Simulation summary

When 2H-MoSe2 is calculated with r2SCAN+rVV10, the G-modulus is 27 GPa and the elastic modulus is 68 GPa.

When TiAl (101) on top of Al-terminated V2AlC (0001) is calculated with r2SCAN+rVV10, the ideal work of separation (W_sep) is 3.11 J/m^2, the min(W_sep, 2γ_metal) is 3.11 J/m^2, the wetting angle is 59 degrees and the interface distance d_int is 2.35 Å.

We ran r²SCAN on AgFe13Pr6 in I4/mcm and found that its formation energy per atom is 0.0 eV atom⁻¹.

When PaCe2Li3S6 in C2/m is calculated with r²SCAN, the density of states at the Fermi level is 0.51 per eV per atom.

When Gd3C in Immm is calculated with HSE, the calculated E_gap is 0.0 eV.

We ran r²SCAN on NbMn3Ni5 in R3 and found that its volume per atom is 12 Å3/atom.

When V2AuPdS4 in P-3m1 is calculated with r²SCAN, the Fermi-level density of states g(E_F) in the presence of SOC is 0.44 per eV per atom.

We ran r²SCAN on GaZn6Mn2 in Fmmm and found that its absolute value of eQV_zz/h at the gallium nucleus is 22.9 MHz and its highest NQR transition frequency for Ga is 11.9 MHz.

We ran r²SCAN on GaPt3Pd in Cmcm and found that its formation energy per atom is -0.4 eV atom⁻¹.

We ran r²SCAN on Cu3AgS2 in Ibam and found that its shortest Cu–S bond length is 2.13 Å and its shortest Ag–S bond length is 2.65 Å.

We ran r2SCAN+rVV10 on K2P2S6 in Immm and found that its hole effective mass along a is 0.52 m₀, its hole eff. mass (c direction) is 1.1 m₀ and its m_h* along b is 11 m₀.

We ran the Bethe-Salpeter equation (on r2SCAN's bands) on zircon-type VLuO4 (gap: HSE06) and found that its Bethe-Salpeter binding energy E_b of the first singlet exciton is 1.248 eV, its first bright exciton energy above S_1 is 329 meV, its energy spacing from the lowest singlet exciton (S_1) to the first nondark one is 329 meV, its total oscillator strength of the lowest bright exciton is 1.15 per nm³, its oscillator strength of the first bright exciton along its strongest polarization direction is 3.4 per nm³ and its ΔE_ST is 368.0 meV.

When Y2Sc3Sb2 in C2/m is calculated with r2SCAN+rVV10, the yttrium 4d occupation number per atom is 2.2, the mean energy of the filled yttrium 4d states measured from the Fermi level is -1.48 eV, the scandium 3d occupation number per atom is 1.8, the mean energy of the filled scandium 3d states measured from the Fermi level is -1.38 eV, the antimony 5s occupation number per atom is 1.5 and the mean energy of the filled antimony 5s states measured from the Fermi level is -10.10 eV.

We ran r2SCAN+rVV10 on monoclinic TaTe2 (20-1)/orthorhombic Zr3AlN (021) and found that its separation work is 1.72 J/m^2, its shortest film–substrate distance is 2.73 Å and its work function of TaTe2 minus that of Zr3AlN is 0.86 eV.

We ran HSE on Tm2Ba3O5F2 in I4/mmm (remark: 4f levels left out) and found that its calculated smallest valence-to-conduction band separation at the same k-point is 5.26 eV.

We ran r²SCAN on Mo3V3Nb2 in Immm and found that its real part ε_1 of the complex permittivity for 633 nm light is -5.0 and its optical dielectric constant (imaginary part, 633 nm) is 30.